Computed values

Ba2Sr2BiSbO (space group I4mm) by r2SCAN shifted to the HSE06 gap with spin–orbit coupling → theoretical onset above band gap 0.07 eV, onset of direct absorption at 10 per μm 2.13 eV, direct absorption at 589 nm 9.4 per μm, efficiency of an ideal solar cell 0.5 μm thick by direct absorption 17.5 %
BaAl2SnS6 (space group C2/c) by r2SCAN+rVV10 shifted to the HSE06 gap → theoretical onset above band gap 0.09 eV, onset of direct absorption at 10 per μm 2.57 eV, direct absorption at 589 nm 2.2 per μm, efficiency of an ideal solar cell 0.5 μm thick by direct absorption 25.4 %
Se (selenium) (space group C2221) by r2SCAN+rVV10 shifted to the HSE06 gap → theoretical onset above band gap 0.18 eV, onset of direct absorption at 10 per μm 2.34 eV, direct absorption at 589 nm 0.00 per μm, efficiency of an ideal solar cell 0.5 μm thick by direct absorption 15.5 %
Li2UGeSe4 (space group P2/m) by r2SCAN shifted to the HSE06 gap → theoretical onset above band gap 0.28 eV, onset of direct absorption at 10 per μm 2.23 eV, direct absorption at 589 nm 3.9 per μm, efficiency of an ideal solar cell 0.5 μm thick by direct absorption 21.5 %
FrPdF5 (space group Imma) by r2SCAN shifted to the HSE06 gap → theoretical onset above band gap 0.56 eV, onset of direct absorption at 10 per μm 2.71 eV, direct absorption at 589 nm 0.00 per μm, efficiency of an ideal solar cell 0.5 μm thick by direct absorption 8.7 %
6H-Ba3CeRu2O9 by r2SCAN shifted to the HSE06 gap → theoretical onset above band gap 0.02 eV, onset of direct absorption at 10 per μm 1.87 eV, direct absorption at 589 nm 22 per μm, efficiency of an ideal solar cell 0.5 μm thick by direct absorption 30.1 %
Fe9Ti7O24 (space group P1) by r2SCAN+U shifted to the HSE06 gap → theoretical onset above band gap 0.73 eV, onset of direct absorption at 10 per μm 2.91 eV, direct absorption at 589 nm 0.58 per μm, efficiency of an ideal solar cell 0.5 μm thick by direct absorption 15.0 %
V3TeI4Cl3 (space group Cm) by r2SCAN+U+rVV10 shifted to the HSE06 gap → theoretical onset above band gap 0.02 eV, onset of direct absorption at 10 per μm 1.34 eV, direct absorption at 589 nm 19 per μm, efficiency of an ideal solar cell 0.5 μm thick by direct absorption 32.4 %
C8H7O2RbTe (space group P21/c) by r2SCAN+rVV10 shifted to the HSE06 gap → theoretical onset above band gap 0.11 eV, onset of direct absorption at 10 per μm 3.40 eV, direct absorption at 589 nm 0.00 per μm, efficiency of an ideal solar cell 0.5 μm thick by direct absorption 7.4 %
Rb2RhO4 (space group C2/m) by r2SCAN shifted to the HSE06 gap → theoretical onset above band gap 0.05 eV, onset of direct absorption at 10 per μm 2.33 eV, direct absorption at 589 nm 0.16 per μm, efficiency of an ideal solar cell 0.5 μm thick by direct absorption 19.9 %
NaCuSc2Cl8 (space group P-1) by r2SCAN+rVV10 shifted to the HSE06 gap → theoretical onset above band gap 0.55 eV, onset of direct absorption at 10 per μm 3.19 eV, direct absorption at 589 nm 0.00 per μm, efficiency of an ideal solar cell 0.5 μm thick by direct absorption 3.3 %
PbGa2NpBr8 (space group P2/m) by r2SCAN+rVV10 shifted to the HSE06 gap → theoretical onset above band gap 0.07 eV, onset of direct absorption at 10 per μm 1.62 eV, direct absorption at 589 nm 5.4 per μm, efficiency of an ideal solar cell 0.5 μm thick by direct absorption 27.4 %
FrK2Au3Bi2 (space group R-3m) by r2SCAN+rVV10 shifted to the HSE06 gap → theoretical onset above band gap 0.22 eV, onset of direct absorption at 10 per μm 1.77 eV, direct absorption at 589 nm 36 per μm, efficiency of an ideal solar cell 0.5 μm thick by direct absorption 26.5 %
Cr2Se3 (chromium(III) selenide) (space group R-3m) by r2SCAN+rVV10 shifted to the HSE06 gap → theoretical onset above band gap 0.86 eV, onset of direct absorption at 10 per μm 1.84 eV, direct absorption at 589 nm 28 per μm, efficiency of an ideal solar cell 0.5 μm thick by direct absorption 6.6 %
CsHgScSe3 (space group Cmcm) by r2SCAN+rVV10 shifted to the HSE06 gap → theoretical onset above band gap 0.11 eV, onset of direct absorption at 10 per μm 2.74 eV, direct absorption at 589 nm 0.00 per μm, efficiency of an ideal solar cell 0.5 μm thick by direct absorption 14.1 %
La2PuTaN5 (space group Cmc21) by r2SCAN shifted to the HSE06 gap → theoretical onset above band gap 0.53 eV, onset of direct absorption at 10 per μm 1.97 eV, direct absorption at 589 nm 15 per μm, efficiency of an ideal solar cell 0.5 μm thick by direct absorption 17.6 %
TiP2S8 (space group P-4n2) by r2SCAN+rVV10 shifted to the HSE06 gap → theoretical onset above band gap 0.19 eV, onset of direct absorption at 10 per μm 3.21 eV, direct absorption at 589 nm 0.096 per μm, efficiency of an ideal solar cell 0.5 μm thick by direct absorption 16.6 %
OsSe2Br12 (space group C2/m) by r2SCAN+rVV10 shifted to the HSE06 gap → theoretical onset above band gap 0.03 eV, onset of direct absorption at 10 per μm 1.38 eV, direct absorption at 589 nm 3.6 per μm, efficiency of an ideal solar cell 0.5 μm thick by direct absorption 23.0 %
Sr5Bi2Te2S6 (space group P-3m1) by r2SCAN+rVV10 shifted to the HSE06 gap → theoretical onset above band gap 0.37 eV, onset of direct absorption at 10 per μm 2.37 eV, direct absorption at 589 nm 1.7 per μm, efficiency of an ideal solar cell 0.5 μm thick by direct absorption 21.2 %
NaNbS6 (space group Cc) by r2SCAN shifted to the HSE06 gap → theoretical onset above band gap 0.09 eV, onset of direct absorption at 10 per μm 2.83 eV, direct absorption at 589 nm 0.00 per μm, efficiency of an ideal solar cell 0.5 μm thick by direct absorption 10.3 %
Rb2Rh2USe6 (space group C2/m) by r2SCAN+rVV10 shifted to the HSE06 gap → theoretical onset above band gap 0.19 eV, onset of direct absorption at 10 per μm 2.40 eV, direct absorption at 589 nm 1.7 per μm, efficiency of an ideal solar cell 0.5 μm thick by direct absorption 22.7 %
FrAgPaS3 (space group Cmcm) by r2SCAN+rVV10 shifted to the HSE06 gap → theoretical onset above band gap 0.03 eV, onset of direct absorption at 10 per μm 4.62 eV, direct absorption at 589 nm 0.00 per μm, efficiency of an ideal solar cell 0.5 μm thick by direct absorption 8.3 %
Cd2MnS3 (space group Cm) by r2SCAN shifted to the HSE06 gap → theoretical onset above band gap 0.06 eV, onset of direct absorption at 10 per μm 3.73 eV, direct absorption at 589 nm 0.00 per μm, efficiency of an ideal solar cell 0.5 μm thick by direct absorption 9.4 %
Na2HgIn2Br6 (space group C2/m) by r2SCAN+rVV10 shifted to the HSE06 gap → theoretical onset above band gap 0.32 eV, onset of direct absorption at 10 per μm 3.79 eV, direct absorption at 589 nm 0.00 per μm, efficiency of an ideal solar cell 0.5 μm thick by direct absorption 6.0 %